Computed values

| compound | symmetry | functional | result |
|---|---|---|---|
| YIrZn11 | C2/m | DFT (r2SCAN) | average Bader charge of Y 1.67 e; average Bader charge of Ir -1.33 e; average Bader charge of Zn -0.03 e |
| AgPdTeO$_{6}$ | P$\bar{3}$1c, no. 163 | DFT (r2SCAN) | average Bader charge of Ag 1.15 e; average Bader charge of Pd 1.53 e; average Bader charge of Te 3.33 e; average Bader charge of O -1.00 e |
| FeIr3 | Pm-3m | DFT (r2SCAN) | average Bader charge of Fe 0.91 e; average Bader charge of Ir -0.30 e |
| Au4In3Ga | P2/c | DFT (r2SCAN) | average Bader charge of Au -0.73 e; average Bader charge of In 0.75 e; average Bader charge of Ga 0.65 e |
| Ti$_{6}$WGa$_{5}$ | C2/m, no. 12 | DFT (r2SCAN) | average Bader charge of Ti 1.04 e; average Bader charge of W -1.33 e; average Bader charge of Ga -0.99 e |
| Ba$_{3}$SrPt$_{2}$O$_{9}$ | P$\bar{3}$m1, no. 164 | DFT (r2SCAN) | average Bader charge of Ba 1.60 e; average Bader charge of Sr 1.57 e; average Bader charge of Pt 1.81 e; average Bader charge of O -1.11 e |
| UWB$_{4}$ | Cmmm, no. 65 | DFT (r2SCAN) | average Bader charge of U 1.62 e; average Bader charge of W 0.79 e; average Bader charge of B -0.60 e |
| Ca$_{3}$IrGe$_{3}$ | Cmcm, no. 63 | DFT (r2SCAN) | average Bader charge of Ca 1.36 e; average Bader charge of Ir -1.32 e; average Bader charge of Ge -0.92 e |
| TlPm(SeO$_{4}$)$_{2}$ | C2/m, no. 12 | DFT (r2SCAN) | average Bader charge of Tl 0.88 e; average Bader charge of Pm 2.36 e; average Bader charge of Se 3.01 e; average Bader charge of O -1.16 e |
| ordered Ba$_{0.8}$Sr$_{0.2}$Te | I4/mmm, no. 139 | r2SCAN+rVV10 | average Bader charge of Ba 1.41 e; average Bader charge of Sr 1.51 e; average Bader charge of Te -1.43 e |
| BaSr4Te5 | I4/mmm | r2SCAN+rVV10 | average Bader charge of Ba 1.38 e; average Bader charge of Sr 1.49 e; average Bader charge of Te -1.47 e |
| CsK$_{2}$TaPo$_{4}$ | I$\bar{4}$2m, no. 121 | r2SCAN+rVV10 | average Bader charge of Cs 0.73 e; average Bader charge of K 0.80 e; average Bader charge of Ta 1.30 e; average Bader charge of Po -0.91 e |
| NdB$_{2}$C$_{2}$ | P4/mbm, no. 127 | DFT (r2SCAN) | average Bader charge of Nd 1.73 e; average Bader charge of B 1.72 e; average Bader charge of C -2.58 e |
| Cs$_{2}$Yb$_{2}$BiAs | P4mm, no. 99 | r2SCAN+rVV10 | average Bader charge of Cs 0.65 e; average Bader charge of Yb 1.26 e; average Bader charge of Bi -1.87 e; average Bader charge of As -1.97 e |
| SrRu4Ge6 | I-42m | DFT (r2SCAN) | average Bader charge of Sr 1.36 e; average Bader charge of Ru -0.51 e; average Bader charge of Ge 0.11 e |
| Sc$_{4}$Ir$_{2}$Al | R$\bar{3}$m, no. 166 | DFT (r2SCAN) | average Bader charge of Sc 1.51 e; average Bader charge of Ir -2.86 e; average Bader charge of Al -0.30 e |